DFT results

| crystal | symmetry | method | result |
|---|---|---|---|
| TiV5Sb2 | P-4m2 | HSE06 | volume of the unit cell (Z = 1) 119.8 Å³ |
| Pt3Cd2 | P4/m | r2SCAN | volume of the unit cell 166.4 Å³; number of atoms in the cell 10; volume per atom 16.64 Å³ |
| LiFe2Al | I4/mmm | r2SCAN | volume of the unit cell 99.28 Å³; number of formula units Z 2 |
| TiVPd14 | P4/mmm | r2SCAN | volume of the unit cell (Z = 1) 236.5 Å³ |
| W2NiAl5 | P4/mmm | PBEsol | volume of the unit cell 114.2 Å³; number of formula units Z 1 |
| MgNb4Ru5 | P4/mmm | r2SCAN | volume of the unit cell 157.0 Å³; number of atoms in the cell 10 |
| Mg4Zn3O7 | C2/m | r2SCAN | volume of the unit cell 265.4 Å³; number of formula units Z 2; volume per atom 9.480 Å³ |
| NbRu4MoC6 | P-6m2 | PBEsol | volume of the unit cell 119.4 Å³; number of formula units Z 1 |
| Ge2ZrSnO6 | P4/mmm | HSE06 | volume of the unit cell 133.0 Å³; number of formula units Z 1 |
| NiSiSe | Pca21 | r2SCAN | volume of the unit cell (Z = 4) 184.5 Å³; volume per atom 15.38 Å³ |
| chalcopyrite ZnSiSb2 | - | r2SCAN | volume of the unit cell (Z = 4) 439.2 Å³ |
| Ti3Sn | Pmmn | BEEF-vdW | volume of the unit cell (8 atoms) 144.4 Å³ |
| Ca2La4Sn2PN | I4/mmm | WC | volume of the unit cell 568.5 Å³; number of formula units Z 2 |
| double perovskite Ba2YTaO6 | Fm-3m | r2SCAN | volume of the unit cell 605.2 Å³; number of formula units Z 4 |
| TiMoSe2Te2 | P-6m2 | rev-vdW-DF2 | volume of the unit cell (Z = 1) 140.3 Å³; volume per atom 23.38 Å³ |
| V2O5 | Pbam | PET-OMat-S (machine-learned potential) | volume of the unit cell 210.5 Å³; number of formula units Z 2; volume per atom 15.04 Å³ |
| IrIn2 | Fm-3m | N12-SX | volume of the unit cell 256.7 Å³; number of atoms in the cell 12 |
| ordered Mg0.75Zn0.25O | P4/mmm | PBE+D3(BJ) | volume of the unit cell (8 atoms) 77.14 Å³ |
| Ba2PtGa | P21/m | r2SCAN | volume of the unit cell 260.9 Å³; number of atoms in the cell 8; volume per atom 32.61 Å³ |
| Sm2Mn3O8 | C2/m | r2SCAN+U | volume of the unit cell 327.1 Å³; number of atoms in the cell 26; volume per atom 12.58 Å³ |
| Cu8Cd3Sn4MoTe8Se8 | Cm | r2SCAN+rVV10 | volume of the unit cell 1711 Å³; number of formula units Z 2; volume per atom 26.73 Å³ |
| Dy3FeSi2 | Pnma | r2SCAN | volume of the unit cell (Z = 4) 526.1 Å³; volume per atom 21.92 Å³ |
| Sr2InTaO6 | P4/mmm | SevenNet-0+D3(BJ) (machine-learned potential) | volume of the unit cell (10 atoms) 138.8 Å³ |
| ScBi2AlO6 | R3 | SevenNet-0 (machine-learned potential) | volume of the unit cell (hexagonal axes, 30 atoms) 379.8 Å³ |